r2SCAN+rVV10 run on Fm-3m Cu(100) on Fm-3m HoS(100) finished: work of separation = 1.70 J/m², shortest distance across = 2.62 Å, contact potential = 2.12 eV
DFT-r2SCAN run on Cu3V4S8 [Cm] finished: bulk modulus = 85 GPa
DFT-r2SCAN run on barium strontium platinum boride BaSr2Pt7B2 [R-3m, #166] finished: elastic constant (C11) = 226 GPa, elastic constant (C12) = 89.3 GPa, elastic constant (C13) = 84.0 GPa, elastic constant (C33) = 236 GPa, elastic constant (C44) = 44.4 GPa, elastic constant (C14) = 6.1 GPa
DFT-r2SCAN run on non-crystalline 37.9Al2O3–38.6HfO2–23.4TiO2 (mol%) (remark: a learned potential made the glass) finished: static dielectric constant = 15.5
DFT-r2SCAN run on Ca-Ni-Sn compound Ca3Ni2Sn7 [Cmmm, #65] finished: resistivity times mean free path along worst axis = 34.4 ×10⁻¹⁶ Ω m²
r2SCAN+rVV10 run on SbF5 [C2/c, #15] finished: volume = 13.4 Å³/atom
HSE06 + spin-orbit coupling run on ordered ZnSn0.5Si0.5As2 [I-42m, #121], n-type carriers finished: highest power factor over relaxation time (with a coefficient of at least 100 microvolt per K, 600 K) = 14 ×10¹⁰ W/(m K² s), highest power factor over relaxation time (with a coefficient of at least 100 microvolt per K, 900 K) = 29 ×10¹⁰ W/(m K² s)
DFT-r2SCAN run on A15 Nb3Ga [Pm-3n], (211) surface finished: surface energy = 2.03 J/m2
DFT-r2SCAN run on lithium barium indium oxide LiBaInO3 [P21/m, #11] finished: mean electron mass = 0.40 m_e
r2SCAN + spin-orbit coupling run on BiGaTeO6 [P312], holes finished: Seebeck coefficient at 600 K (doping 1e+18 per cm³) = 594 μV/K, Seebeck coefficient at 600 K (doping 1e+19 per cm³) = 397 μV/K, Seebeck coefficient at 600 K (doping 1e+20 per cm³) = 211 μV/K, Seebeck coefficient at 600 K (doping 1e+21 per cm³) = 94 μV/K
DFT-r2SCAN run on NbAl2 [Cmmm] finished: theoretical band gap = 0.00 eV
r2SCAN+rVV10 run on Cs3OCl [Pnma, #62] finished: highest phonon frequency = 325 cm-1, highest longitudinal phonon frequency at gamma = 325 cm-1, mean phonon frequency = 100 cm-1, Debye temperature of the mean phonon frequency = 191 K, widest phonon gap = 0 cm-1, zero point energy = 18.6 meV/atom
DFT-HSE06 run on monoclinic HfO2, H_i-Ca_Hf finished: transition level above valence band (-1/-3) = 4.59 eV, transition level below conduction band (-1/-3) = 1.10 eV
DFT-r2SCAN run on montroydite (HgO) finished: bulk modulus = 41 GPa; vs experiment: bulk modulus 44 GPa
DFT-r2SCAN run on Hf3GeO8 [P-43m, #215] finished: static permittivity = 19.7
r2SCAN with HSE06 band edges run on calcium scandium titanium oxide CaSc2TiO6 [R3, #146], Vac_O, site 9b at 0.08 0.71 0.28 (remark: further charges may be stable) finished: zero phonon line (hole capture at charge +1) = 3.49 eV, relaxation energy (hole capture at charge +1) = 1.01 eV, mean phonon energy (hole capture at charge +1) = 61 meV, lower bound on the Huang Rhys factor (hole capture at charge +1) = 16.5, classical barrier to nonradiative capture (hole capture at charge +1) = 1.53 eV, emission peak if radiative (hole capture at charge +1) = 2.48 eV
r2SCAN+rVV10 run on cesium silver antimonide Cs2AgSb [Cmcm, #63] finished: electron mass (along b) = 0.43 m_e, electron mass (along c) = 0.43 m_e, electron mass (along a) = 0.59 m_e
DFT-r2SCAN run on Zr8Sn4CN3 [P-3m1, #164] finished: bulk modulus = 146 GPa
DFT-r2SCAN run on Sc-Co-Sn compound Sc6CoSn2 [P-62m, #189] finished: interband ε2 (0.5 eV) = 42, interband ε2 (0.75 eV) = 33, interband ε2 (1 eV) = 24, interband ε2 (1.25 eV) = 18, interband ε2 (1.5 eV) = 15, interband ε2 (2 eV) = 15
DFT-r2SCAN run on Sr8Ga2Ge [C2/m] finished: magnetisation = 0.055 T, spin polarisation at Fermi level = 92 %
r2SCAN+rVV10 shifted to the HSE06 gap run on cesium silver zirconium telluride Cs2Ag2ZrTe4 [C222, #21] finished: theoretical onset above band gap = 0.54 eV, onset of direct absorption at 10 per μm = 2.80 eV, direct absorption at 589 nm = 0.00 per μm, efficiency of an ideal solar cell 0.5 μm thick by direct absorption = 10.4 %
DFT-r2SCAN run on ZnAl2GeN4 [I-42m, #121] finished: volume = 10.8 Å³/atom
DFT-r2SCAN run on europium copper zinc phosphide Eu3Cu2Zn2P4 [P-3m1, #164] finished: resistivity times mean free path along worst axis = 250 ×10⁻¹⁶ Ω m², spin polarisation of current = 100 %
DFT-r2SCAN run on V-Cr-Co compound V2CrCo [P4/mmm, #123] finished: wavelength (dip in reflectance) = 670 nm, reflectance (dip in reflectance) = 53 %
DFT-r2SCAN run on cesium scandium tin fluoride CsScSn2F8 [P-1, #2] finished: field gradient Vzz (Cs) = 10.7 ×10²¹ V/m², field gradient's asymmetry (Cs) = 0.56, quadrupole coupling size (Cs) = 0.886 MHz, highest NQR line (Cs) = 0.184 MHz, field gradient Vzz (Sc) = -1.65 ×10²¹ V/m², field gradient's asymmetry (Sc) = 0.87
HSE06 + spin-orbit coupling run on beta-NaBH4 [P42/nmc, #137], n-type carriers finished: highest power factor over relaxation time (300 K) = 15 ×10¹⁰ W/(m K² s), highest power factor over relaxation time (600 K) = 47 ×10¹⁰ W/(m K² s), highest power factor over relaxation time (900 K) = 88 ×10¹⁰ W/(m K² s)
DFT-r2SCAN run on Ag-Al compound Ag5Al7 [P2/m, #10], Si_Al (next to 7 Ag and 5 Al), 1 in 14 finished: density of states within about 0.4 eV of the Fermi level = 0.306 states/eV per atom
DFT-HSE06 run on pyrochlore Lu2Ti2O7, O 1s photoelectron line finished: binding energy from the valence band top = 526.45 eV
DFT-r2SCAN run on Y-Mg-Pd-Ga compound Y3Mg3PdGa2 [P-62m, #189], Ga_Pd–Pd_Ga double antisite, charge: 0 finished: energy to exchange two nearby atoms = 0.48 eV
r2SCAN+rVV10 with HSE06 band edges run on MgCd4S5 [R3m], In on Cd's site, site 3a at 0 0 0.8, in the growth that favours it most finished: formation energy with Fermi level at valence band top (charge +1) = -1.68 eV, formation energy with Fermi level at valence band top (charge 0) = 0.67 eV
r2SCAN+rVV10 run on non-crystalline 45Al2O3–35.1Y2O3–19.8HfO2 (mol%) (remark: a learned potential made the glass) finished: density = 4.838 g/cm³, Young's modulus = 134.062 GPa, mean coordination of the cations = 5.476, mean bond length = 2.082 Å, formation energy = -3.551 eV/atom
r2SCAN+rVV10 run on BaAgP0.733Sb0.267 [P63/mmc, #194], random solid solution finished: mean nearest neighbour distances (Ag–P) = 2.60 Å, mean nearest neighbour distances (Ag–Sb) = 2.78 Å